DFT results

We ran r²SCAN on TiMn4Al in F-43m (-1.5% biaxial strain in the (111) plane) and found that its spectral reflectance at 589 nm is 68.20 %, its refractive index at 589 nm is 3.521, its Im(ñ) at 589 nm is 4.884, its refractive index at 193 nm is 0.875 and its Im(ñ) at 193 nm is 2.482.
We ran r2SCAN+rVV10 shifted to the HSE06 gap on Cs4HSeCl in I4mm and found that its lowest photon energy with direct absorption coefficient α_dir ≥ 1 μm⁻¹ is 3.05 eV, its calculated onset energy in excess of the band gap Eg is 0.16 eV, its lowest photon energy with direct absorption coefficient α_dir ≥ 10 μm⁻¹ is 3.92 eV, its direct-transition absorption coefficient α(589 nm) is 0.00 per μm and its limiting efficiency of a 0.5-micrometre-thick solar cell based on the direct absorption spectrum is 3.7 %.
When GaAlIn2P3As in Cm is calculated with LDA, the V/N is 22.9 Å^3/atom.
We ran HSE on chalcopyrite MgSiN2 and found that its ε_inf is 4.08, its refractive index n is 2.02, its n_max − n_min is 0.060, its sub-bandgap reflectance is 0.114 and its αe is 5.11 Å³ per formula unit.